{"formula": "ScTeSe", "sg": "Cm, #8", "xc": "SG4", "unit-cell volume [Å³]": 276.1, "number of formula units Z": 4}
{"formula": "Ho2Pt3Al9", "sg": "Cmcm, #63", "xc": "r2SCAN", "unit-cell volume [Å³]": 933.5, "number of formula units Z": 4, "volume per atom [Å³]": 16.67}